Simulation summary

Sn$_{2}$Ag$_{3}$Cu$_{3}$Sb$_{2}$ (space group Pm)
functional: r2SCAN
unit cell volume: 195.6 Å³
number of atoms in the cell: 10

Sn$_{3}$TaS$_{4}$Se$_{4}$ (space group P3m1)
functional: rVV10
unit cell volume (Z = 1): 305.7 Å³

La2InGe (space group P4/mmm)
functional: PBEsol
unit cell volume: 108.0 Å³
number of atoms in the cell: 4

GaInS$_{3}$ (space group Cmc2$_{1}$)
functional: r2SCAN+rVV10
unit cell volume: 445.6 Å³
number of formula units Z: 4

TiSi2C3 (space group P3m1)
functional: r2SCAN+rVV10
unit cell volume: 63.70 Å³
number of formula units Z: 1

FeMoV$_{3}$Ti$_{3}$ (space group R$\bar{3}$)
functional: HSE06
unit cell volume (hexagonal axes, 48 atoms): 685.4 Å³
volume per atom: 14.28 Å³

SnK$_{2}$H$_{6}$ (space group Fm$\bar{3}$m)
functional: r2SCAN
unit cell volume: 554.7 Å³
number of atoms in the cell: 36
volume per atom: 15.41 Å³

NbAsO$_{3}$ (space group P2$_{1}$)
functional: r2SCAN+rVV10
unit cell volume: 289.0 Å³
number of formula units Z: 4